First-principles data

Formula & Space group & Case & Theory & Cell volume per atom [A^3/atom] \\
\hline
monoclinic PdZrTe3 & P2_1/m & - & r2SCAN+rVV10 & 27.4 \\
monoclinic Ba6Au2TlI3 & C2/m & - & r2SCAN+rVV10 & 42.0 \\
orthorhombic Hf2ZrN4 & Pnma & - & HSE06 hybrid DFT & 12.2 \\
trigonal Ca2Al2Se5 & P-3m1 & - & optPBE-vdW & 26.8 \\
monoclinic Pd2P4SO11 & P2 & - & r2SCANh & 14.6 \\
TiNb4C4 & I4/m & -1% uniaxial strain along [110] & GGA-PBEsol & 11.9 \\
tetragonal Nb4Co & I4/m & - & r2SCAN meta-GGA & 16.5 \\
orthorhombic SmRuH4 & Cmcm & - & HSE06+D3 & 9.0 \\
In2Al2AsBi3 & P3m1 & - & PET-OMAD-S (machine-learned potential) & 32.4 \\
monoclinic BaAt2O7H2 & C2/c & - & r2SCAN meta-GGA & 14.7 \\
trigonal Au3Ag6Sn2Bi & P3m1 & - & PET-OMat-S (machine-learned potential) & 20.4 \\
cubic RhIrZnSi & F-43m & - & r2SCAN meta-GGA & 12.9 \\
NaCaBi & F-43m & - & DFT-LDA & 32.7 \\
NaCl-type thorium monocarbide & - & - & r2SCAN meta-GGA & 19.3 \\
cubic Cs2SbCl7 & Fm-3m & - & r2SCAN+rVV10 & 31.9 \\
VNi2Al & P4/mmm & -2% biaxial strain in the (001) plane & r2SCAN meta-GGA & 11.6 \\
cubic Ca4IrGa12 & Im-3m & - & r2SCAN meta-GGA & 19.1 \\
rhombohedral Ti3SbB3O13 & R3 & - & r2SCAN meta-GGA & 10.0 \\
cubic NiRhTe & F-43m & - & SevenNet-l3i5 (machine-learned potential) & 17.9 \\
Cu2CdGeSeTe3 & Cm & +0.75% biaxial strain in the (001) plane & GGA-PBEsol & 26.7 \\
La10Ge4N3 & I4/mmm & - & r2SCAN meta-GGA & 26.3 \\
orthorhombic CsLi2I2Cl & Cmcm & - & r2SCAN+rVV10 & 33.7 \\
monoclinic Zr2AlGe & P2_1/m & - & r2SCAN meta-GGA & 19.2 \\
rhombohedral La3Ni8Au & R3m & - & r2SCAN meta-GGA & 15.5 \\
monoclinic In3Se2S2 & Cm & - & r2SCAN+rVV10 & 25.9 \\
trigonal Na7Cd2 & P-3m1 & - & r2SCAN+rVV10 & 29.5 \\
rhombohedral BaAl2SnO6 & R-3 & - & MACE-MPA-0+D3(BJ) (machine-learned potential) & 14.5 \\
monoclinic RhPdCu3 & Cm & - & r2SCAN meta-GGA & 12.7 \\
tetragonal BaMgBeAl2N4 & I4/m & - & r2SCAN meta-GGA & 11.8 \\
hexagonal BaSn3O4 & P-62c & - & r2SCAN+rVV10 & 19.0 \\
hexagonal erbium disilicide & - & - & PBE+D3 & 18.0 \\
orthorhombic ordered MnAs0.5P0.5 & Pmmn & - & r2SCAN meta-GGA & 15.9 \\